titania (TiO2) [P3221, No. 154] / rigid-ion Morse (force field) (remark: doubtful) / unit cell volume (Z = 3) 172.7 Å³
YRu2P2 [Fmmm] / HSE06 / unit cell volume 306.5 Å³ / number of atoms in the cell 20
ordered Ba0.75Ca0.25Te [P4/mmm, No. 123] / LDA / unit cell volume 307.2 Å³ / number of atoms in the cell 8
PrTiO3 [Pnma, No. 62] / r²SCAN / cell volume (20 atoms) 247.0 Å³
Ca2CoRhH6 [Fm-3m, No. 225] / PBEsol / conventional cell volume 352.4 Å³ / number of formula units Z 4 / volume per atom 8.810 Å³
HfPd2Cu [Pmmn, No. 59] / r²SCAN / volume of the unit cell 122.3 Å³ / number of formula units Z 2
InGaN2 [Cm] / PBE / cell volume V 335.0 Å³ / number of formula units Z 6
Cu2GaVS4 [I-4, No. 82] / PBEsol / unit cell volume 291.3 Å³ / number of atoms in the cell 16 / volume per atom 18.21 Å³
HfW2N3 [R32, No. 155] / PET-MAD-S 1.6 (machine-learned potential) / unit-cell volume (hexagonal axes, 36 atoms) 381.9 Å³
AgLaPt2Al2 [P-3m1, No. 164] / N12 / conventional cell volume 113.3 Å³ / number of atoms in the cell 6
W10Si3B3 [Fmm2, No. 42] / r²SCAN / conventional cell volume (64 atoms) 837.8 Å³
ZnGaCrO4 [Imma, No. 74] / r2SCAN+U / unit cell volume 289.2 Å³ / number of atoms in the cell 28
h-BN-type ZnO [P63/mmc] / r²SCAN / volume of the conventional unit cell (4 atoms) 45.28 Å³
full-Heusler TiNi2Sn / LDA / unit-cell volume (Z = 4) 214.1 Å³ / volume per atom 13.38 Å³
aluminium monobromide (AlBr) [F-43m, No. 216] / r²SCAN / volume of the conventional unit cell 351.8 Å³ / number of formula units Z 4 / volume per atom 43.98 Å³
RbNaGe2I6 [P21, No. 4] / r²SCAN / cell volume (20 atoms) 762.6 Å³
Ge2Sn [Imm2, No. 44] / PBEsol / volume of the unit cell (12 atoms) 319.1 Å³
Cu3ScO3 [P2/c] / r²SCAN / unit cell volume (Z = 10) 865.9 Å³
Ba3Hf2O7 [I4/mmm] / SevenNet-l3i5 (machine-learned potential) / unit cell volume 388.5 Å³ / number of atoms in the cell 24
AuCu4Mg3Zn [Fmm2, No. 42] / PBEsol / cell volume 522.2 Å³ / number of atoms in the cell 36
Cd2MgZnTe4 [Aem2, No. 39] / PBE / unit cell volume (32 atoms) 1088 Å³
ScPb [I41/amd, No. 141] / r²SCAN / unit cell volume (Z = 4) 193.9 Å³
ordered YSe0.75S0.25 [Pm-3m, No. 221] / r2SCAN+rVV10 / unit cell volume (8 atoms) 184.0 Å³ / volume per atom 23.00 Å³
HfMo3O6 [P21/c] / r²SCAN / cell volume 968.0 Å³ / number of atoms in the cell 80